Calculated properties

Q: What does r²SCAN+DMFT at 600 K with a fixed double counting give for intermetallic ScCo$_{2}$Al [Fm-3m] (double counting: fixed, bands: r2scan, kelvin: 600)?
A: The magnetic ions' share of the states at the poorer edge of the gap by DMFT, taken as 0 if there is no gap or a wide band sets it is 0.00 % and the electronic heat capacity coefficient by DMFT is 1.2 mJ/(mol K²).

Q: What does PBEsol+DMFT at 600 K with a fixed double counting give for tantalum niobium telluride (Ta$_{2}$NbTe$_{6}$) [C2/m]?
A: The magnetic ions' share of the states at the poorer edge of the gap by DMFT, taken as 0 if there is no gap or a wide band sets it is 0.00 % and the electronic heat capacity coefficient by DMFT is 8.37 mJ/(mol K²).

Task: estimate the r²SCAN+DMFT at 600 K with a fixed double counting result for vanadium nickel silicide (VNiSi) [Pnma].
Answer: magnetic ions' share of the states at the poorer edge of the gap by DMFT, taken as 0 if there is no gap or a wide band sets it 0.00 % and electronic heat capacity coefficient by DMFT 7.29 mJ/(mol K²)

Q: What does PBEsol+DMFT at 600 K with a fixed double counting give for scandium cobalt germanide (Sc$_{4}$CoGe$_{8}$) [Pmm2]?
A: The magnetic ions' share of the states at the poorer edge of the gap by DMFT, taken as 0 if there is no gap or a wide band sets it is 0.00 % and the electronic heat capacity coefficient by DMFT is 13.9 mJ/(mol K²).

Task: estimate the PBEsol+DMFT at 600 K with a fixed double counting result for intermetallic GdNi$_{2}$Ga [Pnma] (double counting: fixed, bands: pbesol, kelvin: 600).
Answer: magnetic ions' share of the states at the poorer edge of the gap by DMFT, taken as 0 if there is no gap or a wide band sets it 0.00 % and electronic heat capacity coefficient by DMFT 7.40 mJ/(mol K²)

Task: estimate the PBEsol+DMFT at 600 K with a fixed double counting result for Ti4NbIn3 [Cmmm] (double counting: fixed, bands: pbesol, kelvin: 600).
Answer: magnetic ions' share of the states at the poorer edge of the gap by DMFT, taken as 0 if there is no gap or a wide band sets it 0.00 % and electronic heat capacity coefficient by DMFT 9.52 mJ/(mol K²)

Q: What does PBEsol+DMFT at 600 K give for α-CrSr$_{2}$O$_{4}$?
A: The magnetic ions' share of the states at the poorer edge of the gap by DMFT, taken as 0 if there is no gap or a wide band sets it is 0.00 % and the electronic heat capacity coefficient by DMFT is 44.17 mJ/(mol K²).

Task: estimate the PBEsol+DMFT at 600 K with a fixed double counting result for intermetallic TiV$_{4}$CrGa$_{2}$ [R3m] (double counting: fixed, bands: pbesol, kelvin: 600).
Answer: magnetic ions' share of the states at the poorer edge of the gap by DMFT, taken as 0 if there is no gap or a wide band sets it 0.00 % and electronic heat capacity coefficient by DMFT 19.2 mJ/(mol K²)

Task: estimate the PBEsol+DMFT at 600 K with a fixed double counting result for intermetallic Ti$_{5}$Mn$_{4}$ [P-31m] (double counting: fixed, bands: pbesol, kelvin: 600).
Answer: magnetic ions' share of the states at the poorer edge of the gap by DMFT, taken as 0 if there is no gap or a wide band sets it 0.00 % and electronic heat capacity coefficient by DMFT 30.6 mJ/(mol K²)

Task: estimate the PBEsol+DMFT at 600 K with a fixed double counting result for Ni2Pt3 [I4/mmm] (double counting: fixed, bands: pbesol, kelvin: 600).
Answer: magnetic ions' share of the states at the poorer edge of the gap by DMFT, taken as 0 if there is no gap or a wide band sets it 0.00 % and electronic heat capacity coefficient by DMFT 33.5 mJ/(mol K²)

Q: What does PBEsol+DMFT at 600 K with a fixed double counting give for intermetallic NiPd$_{2}$ [Immm] (double counting: fixed, bands: pbesol, kelvin: 600)?
A: The magnetic ions' share of the states at the poorer edge of the gap by DMFT, taken as 0 if there is no gap or a wide band sets it is 0.00 % and the electronic heat capacity coefficient by DMFT is 33.3 mJ/(mol K²).

Q: What does PBEsol+DMFT at 600 K with a fixed double counting give for zirconium cobalt germanide (Zr$_{2}$CoGe$_{2}$) [C2/m]?
A: The magnetic ions' share of the states at the poorer edge of the gap by DMFT, taken as 0 if there is no gap or a wide band sets it is 0.00 % and the electronic heat capacity coefficient by DMFT is 9.65 mJ/(mol K²).